Computed values

formula	symmetry	method	result	expt.
Zr3TiZn4	P4/mmm	r2SCAN meta-GGA	energy above hull 14 meV/atom; cohesive energy 3.75 eV/atom; states at Fermi level 0.19 per eV per atom; unenhanced Sommerfeld coefficient 3.68 mJ/(mol K²); density 6.89 g/cm³	-
monoclinic Sn4Ga2Ba3	C2/m	r2SCAN meta-GGA	energy above hull 14 meV/atom; cohesive energy 3.43 eV/atom; states at Fermi level 0.50 per eV per atom; unenhanced Sommerfeld coefficient 10.53 mJ/(mol K²); density 5.70 g/cm³; formation energy with spin-orbit coupling -0.668 eV/atom	-
Sr3Rh2Ga4	C2/m	r2SCAN meta-GGA	energy above hull 70 meV/atom; cohesive energy 3.67 eV/atom; states at Fermi level 0.56 per eV per atom; unenhanced Sommerfeld coefficient 11.79 mJ/(mol K²); density 5.82 g/cm³	-
monoclinic AlCuAu2	C2/m	r2SCAN meta-GGA	energy above hull 9 meV/atom; cohesive energy 3.84 eV/atom; states at Fermi level 0.25 per eV per atom; unenhanced Sommerfeld coefficient 2.36 mJ/(mol K²); density 13.3 g/cm³; formation energy with spin-orbit coupling -0.270 eV/atom	-
tetragonal Ag2Sc2La	P4/mbm	r2SCAN meta-GGA	energy above hull 88 meV/atom; cohesive energy 3.68 eV/atom; states at Fermi level 0.65 per eV per atom; unenhanced Sommerfeld coefficient 7.65 mJ/(mol K²); density 6.49 g/cm³	-
Yb8Tl3	P-1	r2SCAN meta-GGA	energy above hull 20 meV/atom; cohesive energy 2.38 eV/atom; states at Fermi level 0.86 per eV per atom; unenhanced Sommerfeld coefficient 22.3 mJ/(mol K²); density 9.90 g/cm³; formation energy with spin-orbit coupling -0.367 eV/atom	-
tetragonal ScCaSb	I4/mmm	r²SCAN+rVV10	energy above hull 0.0 meV/atom; cohesive energy 4.08 eV/atom; states at Fermi level 0.49 per eV per atom; unenhanced Sommerfeld coefficient 3.42 mJ/(mol K²); density 4.19 g/cm³; formation energy with spin-orbit coupling -1.006 eV/atom	-
hexagonal ZnPtCa	P6_3/mmc	r2SCAN meta-GGA	energy above hull 61 meV/atom; cohesive energy 3.88 eV/atom; states at Fermi level 0.36 per eV per atom; unenhanced Sommerfeld coefficient 2.55 mJ/(mol K²); density 8.02 g/cm³; formation energy with spin-orbit coupling -0.766 eV/atom	-
monoclinic Zn2Ag4Ca3	C2/m	r2SCAN meta-GGA	energy above hull 21 meV/atom; cohesive energy 2.57 eV/atom; states at Fermi level 0.48 per eV per atom; unenhanced Sommerfeld coefficient 10.26 mJ/(mol K²); density 5.55 g/cm³	-
tetragonal Pt4Pd5Ge4	I4/m	r2SCAN meta-GGA	energy above hull 51 meV/atom; cohesive energy 4.94 eV/atom; states at Fermi level 0.27 per eV per atom; unenhanced Sommerfeld coefficient 8.3 mJ/(mol K²); density 13.39 g/cm³; formation energy with spin-orbit coupling -0.397 eV/atom	-
tetragonal AlZn3Pt2Li2	P-4m2	r2SCAN meta-GGA	energy above hull 0.0 meV/atom; cohesive energy 3.48 eV/atom; states at Fermi level 0.28 per eV per atom; unenhanced Sommerfeld coefficient 5.20 mJ/(mol K²); density 9.45 g/cm³; formation energy with spin-orbit coupling -0.656 eV/atom	-
Ca2Mg3Zn4	C2/m	r2SCAN meta-GGA	energy above hull 79 meV/atom; cohesive energy 1.83 eV/atom; states at Fermi level 0.49 per eV per atom; unenhanced Sommerfeld coefficient 10.44 mJ/(mol K²); density 3.48 g/cm³	-
tetragonal Au4Sr5Ge	P4/mmm	r2SCAN meta-GGA	energy above hull 82 meV/atom; cohesive energy 3.37 eV/atom; states at Fermi level 0.59 per eV per atom; unenhanced Sommerfeld coefficient 13.9 mJ/(mol K²); density 7.76 g/cm³; formation energy with spin-orbit coupling -0.712 eV/atom	-
trigonal Ga3AgY2	P3m1	r2SCAN meta-GGA	energy above hull 27 meV/atom; cohesive energy 3.92 eV/atom; states at Fermi level 0.21 per eV per atom; unenhanced Sommerfeld coefficient 2.94 mJ/(mol K²); density 6.56 g/cm³	-
orthorhombic CaSr6Ba5	Immm	r2SCAN meta-GGA	energy above hull 9 meV/atom; cohesive energy 1.93 eV/atom; states at Fermi level 0.71 per eV per atom; unenhanced Sommerfeld coefficient 19.9 mJ/(mol K²); density 2.91 g/cm³	-
cubic Co6La12Ca	Im-3	r2SCAN meta-GGA	energy above hull 74 meV/atom; cohesive energy 4.07 eV/atom; states at Fermi level 0.84 per eV per atom; unenhanced Sommerfeld coefficient 37.6 mJ/(mol K²); density 6.17 g/cm³	-
tetragonal AgPdLa2Sb4	P-4m2	r²SCAN+rVV10	energy above hull 28 meV/atom; cohesive energy 4.31 eV/atom; states at Fermi level 0.50 per eV per atom; unenhanced Sommerfeld coefficient 9.36 mJ/(mol K²); density 7.87 g/cm³; formation energy with spin-orbit coupling -0.904 eV/atom	-
tetragonal NbHf5Si4	P4/m	r2SCAN meta-GGA	energy above hull 3 meV/atom; cohesive energy 6.54 eV/atom; states at Fermi level 0.52 per eV per atom; unenhanced Sommerfeld coefficient 12.3 mJ/(mol K²); density 10.37 g/cm³; formation energy with spin-orbit coupling -0.853 eV/atom	-
tetragonal Zn2Pd5Mg	I4/mmm	r2SCAN meta-GGA	energy above hull 0.0 meV/atom; cohesive energy 3.72 eV/atom; states at Fermi level 0.17 per eV per atom; unenhanced Sommerfeld coefficient 3.20 mJ/(mol K²); density 9.78 g/cm³	-
CrAs	P63/mmc	r2SCAN meta-GGA	energy above hull 0.0 meV/atom; cohesive energy 3.58 eV/atom; states at Fermi level 0.32 per eV per atom; unenhanced Sommerfeld coefficient 1.48 mJ/(mol K²); density 6.31 g/cm³	CrAs (B31 (MnP type), Pnma): density 6.81 g/cm³; CrAs (MnP type, Pnma): Sommerfeld coefficient 9.1 mJ/(mol K²) (polycrystal, specific heat)
tetragonal InPd5Mg2Si2	P4/mbm	r2SCAN meta-GGA	energy above hull 60 meV/atom; cohesive energy 4.18 eV/atom; states at Fermi level 0.32 per eV per atom; unenhanced Sommerfeld coefficient 7.5 mJ/(mol K²); density 7.68 g/cm³	-
V2MnGe	Ama2	r2SCAN meta-GGA	energy above hull 14 meV/atom; cohesive energy 4.44 eV/atom; states at Fermi level 0.41 per eV per atom; unenhanced Sommerfeld coefficient 3.88 mJ/(mol K²); density 7.33 g/cm³	-
La3BN3	P4/mmm	r2SCAN meta-GGA	energy above hull 106 meV/atom; cohesive energy 5.95 eV/atom; states at Fermi level 0.35 per eV per atom; unenhanced Sommerfeld coefficient 5.81 mJ/(mol K²); density 6.75 g/cm³	-
orthorhombic Al2Co2La5	Pbam	r2SCAN meta-GGA	energy above hull 46 meV/atom; cohesive energy 4.24 eV/atom; states at Fermi level 0.63 per eV per atom; unenhanced Sommerfeld coefficient 13.32 mJ/(mol K²); density 6.26 g/cm³	-